Computed values

MnAlO3 in P-1, at 300 K by r²SCAN+U => κL,a 19 W/(m K), κL,b 18 W/(m K), κL,c 21 W/(m K)
KGaAsH in P3m1, no. 156 by r2SCAN meta-GGA => hole effective mass in the ab plane 0.34 m_0, effective hole mass along the crystallographic c axis 25 m_0
AgAu2TaTe4 in P-42c, no. 112 by r²SCAN+rVV10 => calculated band gap 1.29 eV
FrNpTe2 in P63/mmc, no. 194, recoil-free γ-ray resonance absorption by neptunium-237 by r²SCAN+rVV10 => Np Mössbauer isomer shift with respect to NpAl2 25 mm/s
Ba2GaBiO in P21/m, no. 11, T = 300 K by r²SCAN+rVV10 => κL,a 1.9 W/(m K), κL,b 2.8 W/(m K), κL,c 1.6 W/(m K)
Sc2HfRu3Si3 in Amm2 by r2SCAN meta-GGA => average volume per atom 15.4 Å3/atom
Mg4Pt3AuSb4 in P-43m, no. 215 by DFT (PBEsol) => Hill-averaged shear modulus GH 37.38 GPa, Young's modulus (Voigt–Reuss–Hill average) 99.13 GPa, highest phonon frequency at q = 0 for the cell used in the calculation 247.6 cm⁻¹, polycrystalline Poisson's ratio ν (Hill average) 0.326, polycrystalline longitudinal elastic wave velocity vl 4.012 km/s, transverse sound velocity vt of the polycrystalline aggregate 2.038 km/s
AsTeSe4(11-1) surface in C2/m, no. 12, AsTe-terminated, with Se beneath and, on the other side, Se-terminated, with Se and Se beneath by r²SCAN+rVV10 => surface energy averaged over both terminations 0.28 J/m², average of the principal surface stresses (mean of both faces, tension positive) -1.2 N/m